Simulation summary

Crystal	Space group	Method	Result
Mo₂YKO₆	P4/mmm	DFT-PBE	unit cell volume 124.5 Å³; number of formula units Z 1
Sn₃Ag₂Co₂	Amm2	DFT-PBEsol	unit cell volume 257.8 Å³; number of formula units Z 2; volume per atom 18.41 Å³
Pt₃Pd₂NiSb₆	R3̄	DFT-PBEsol	unit cell volume (hexagonal axes, 36 atoms) 715.0 Å³
SnPbO2	Cm	rev-vdW-DF2	volume of the conventional unit cell (16 atoms) 297.3 Å³
Sc₆BSnSi	P6̄	BLYP	unit cell volume (9 atoms) 187.3 Å³
ZnMg₃O₄	Pm3̄m	DFT-r2SCAN	unit cell volume 75.30 Å³; number of formula units Z 1
AlCu₈Si₂	Immm	DFT-r2SCAN	unit-cell volume 269.7 Å³; number of formula units Z 2; volume per atom 12.26 Å³
InAgO₃	R3m	CHGNet 0.3.0 (machine-learned potential)	volume of the conventional unit cell (hexagonal axes, Z = 3) 201.6 Å³
AlCuIr₂	P3m1	DFT-r2SCAN	cell volume 54.39 Å³; number of formula units Z 1
NH₄Cl	P4̄3m	DFT-PBE	volume of the unit cell 58.62 Å³; number of formula units Z 1
AlMn₆Si	C2/m	DFT-r2SCAN	cell volume 212.2 Å³; number of formula units Z 2; volume per atom 13.26 Å³
MoTaN₂	P6₃/mmc	DFT-PBE	conventional cell volume (8 atoms) 84.34 Å³
BiTlTe₂	R3̄m	DFT-PBEsol	unit-cell volume (hexagonal axes) 413.2 Å³; number of formula units Z 3
Sc₄N₃	Cmmm	DFT-r2SCAN	volume of the conventional unit cell 184.5 Å³; number of atoms in the cell 14; volume per atom 13.18 Å³
Sn₇Ru₃	Im3̄m	RPBE	volume of the conventional unit cell (Z = 4) 868.4 Å³
Ag₂Pb₂SeTeF₂	P4mm	DFT-PBEsol	cell volume (8 atoms) 165.3 Å³
CoAu6	R-3m	PET-OMat-S (machine-learned potential)	cell volume (hexagonal axes, Z = 3) 359.4 Å³
Ba2MgGe2O7	P-421m	r²SCANh	conventional cell volume 389.0 Å³; number of atoms in the cell 24; volume per atom 16.21 Å³
Ir2ZnB2	I4/mmm	DFT-PBE	unit-cell volume 113.7 Å³; number of formula units Z 2
Cu₂YB₂C	I4/mmm	DFT-r2SCAN	cell volume V (Z = 2) 137.0 Å³; volume per atom 11.42 Å³
AlB₅N₆	R32	MACE-MPA-0+D3(BJ) (machine-learned potential)	unit cell volume (hexagonal axes) 335.9 Å³; number of atoms in the cell 36; volume per atom 9.331 Å³
Ge3TeSe2	P-3m1	DFT-PBEsol	unit cell volume (Z = 2) 296.4 Å³
Sn₄PbS₅	R3̄m	DFT-HSE06	conventional cell volume (hexagonal axes) 748.4 Å³; number of atoms in the cell 30
IrCo₂Ta	I4/mmm	DFT-r2SCAN	unit cell volume (Z = 8) 418.9 Å³